DFT results

Within r²SCAN, hexagonal B1 Ge2 Zr6 (P-62m) is found to have a hyperbolic window width of 0.00 eV and an interband ε2 averaged over 800–2500 nm of 27. SrMgAu2Zn (I-4m2) was studied in r²SCAN, where its hyperbolic window width equals 0.00 eV and its interband ε2 averaged over 800–2500 nm equals 41. rhombohedral Mo1 Ti4 V2 (R-3m) was studied in r²SCAN, where its hyperbolic window width equals 0.00 eV and its interband ε2 averaged over 800–2500 nm equals 58. Within r²SCAN, tetragonal Ca5 Mg3 (P4/mmm) is found to have a hyperbolic window width of 0.00 eV and an interband ε2 averaged over 800–2500 nm of 19. Within r²SCAN, HfPd4In3 (I4/mmm) is found to have a hyperbolic window width of 0.00 eV and an interband ε2 averaged over 800–2500 nm of 31. Within r²SCAN, monoclinic Mo8 Nb2 W1 (C2/m) is found to have a hyperbolic window width of 0.00 eV and an interband ε2 averaged over 800–2500 nm of 31. Within r²SCAN, triclinic Ga1 In6 Sn1 (P-1) is found to have a hyperbolic window width of 0.00 eV and an interband ε2 averaged over 800–2500 nm of 36. Mg8InAl2 (Imm2) was studied in r²SCAN, where its hyperbolic window width equals 0.00 eV and its interband ε2 averaged over 800–2500 nm equals 52. Within r²SCAN, rhombohedral Ca1 Cu8 In3 (R3m) is found to have a hyperbolic window width of 0.00 eV and an interband ε2 averaged over 800–2500 nm of 44. tetragonal Cu1 Mg1 Pt2 (P4/mmm) was studied in r²SCAN, where its hyperbolic window width equals 0.00 eV and its interband ε2 averaged over 800–2500 nm equals 27. Within r²SCAN, tetragonal In1 Pu1 (P4/mmm) is found to have a hyperbolic window width of 0.00 eV and an interband ε2 averaged over 800–2500 nm of 51. Ti4CNS2 (P-3m1) was studied in r²SCAN, where its hyperbolic window width equals 0.00 eV and its interband ε2 averaged over 800–2500 nm equals 32. Within r²SCAN, SrCu4Ga6 (P-6m2) is found to have a hyperbolic window width of 0.00 eV and an interband ε2 averaged over 800–2500 nm of 66. Within r²SCAN, Ca4As2N (I4/mmm) is found to have a hyperbolic window width of 0.06 eV and an interband ε2 averaged over 800–2500 nm of 9.1. Sc2Mg3Ag3 (R3m) was studied in r²SCAN, where its hyperbolic window width equals 0.00 eV and its interband ε2 averaged over 800–2500 nm equals 35. rhombohedral Ir1 Mg2 Ni3 (R-3m) was studied in r²SCAN, where its hyperbolic window width equals 0.00 eV and its interband ε2 averaged over 800–2500 nm equals 51. Within r2SCAN+rVV10, monoclinic Ce1 Pb2 Rb3 S6 (C2/m) is found to have a hyperbolic window width of 0.39 eV and an interband ε2 averaged over 800–2500 nm of 1.7. MgZn6Ga12 (R-3) was studied in r²SCAN, where its hyperbolic window width equals 0.00 eV and its interband ε2 averaged over 800–2500 nm equals 109. Y6GeSb2Se3 (C2/m) was studied in r2SCAN+rVV10, where its hyperbolic window width equals 0.00 eV and its interband ε2 averaged over 800–2500 nm equals 3.0. Au7In2SnBi2 (C2/m) was studied in r²SCAN, where its hyperbolic window width equals 0.00 eV and its interband ε2 averaged over 800–2500 nm equals 52. Within r²SCAN, monoclinic Pd2 Zn5 (C2/c) is found to have a hyperbolic window width of 0.00 eV and an interband ε2 averaged over 800–2500 nm of 42. monoclinic Ag2 Cu2 Zn3 (C2/m) was studied in r²SCAN, where its hyperbolic window width equals 0.00 eV and its interband ε2 averaged over 800–2500 nm equals 20. tetragonal Pd1 Ru1 (P4/nmm) was studied in r²SCAN, where its hyperbolic window width equals 0.00 eV and its interband ε2 averaged over 800–2500 nm equals 80. Within r²SCAN, CaPt2InSn (P21/m) is found to have a hyperbolic window width of 0.00 eV and an interband ε2 averaged over 800–2500 nm of 42.